DFT results

compound, space group, functional, density of states at the Fermi energy [per eV per atom]
rhombohedral Ag4InP10, #160, DFT-r2SCAN, 0.35
tetragonal MgNb2Pt9, #123, DFT-r2SCAN, 0.20
tetragonal NbV2Ru3, #123, DFT-r2SCAN, 0.70
orthorhombic Li5Au6Sn, #71, DFT-r2SCAN, 0.20
tetragonal CaMnCoP2, #119, DFT-r2SCAN, 0.32
monoclinic RbPa3S6, #11, r2SCAN+rVV10, 0.57
monoclinic Ca2MgPt2Ge3, #8, DFT-r2SCAN, 0.33
Ca5Ga, P4/mmm, DFT-r2SCAN, 0.84
orthorhombic Y2HfCo2, #71, DFT-r2SCAN, 0.80
rhombohedral K4Ac3PaSe8, #166, r2SCAN+rVV10, 0.26
CaAl7, Fm-3m, DFT-r2SCAN, 0.34
orthorhombic RhPd3Zn4, #47, DFT-r2SCAN, 0.17
tetragonal ordered Mg4In2.5Ga0.5, #82, DFT-r2SCAN, 0.43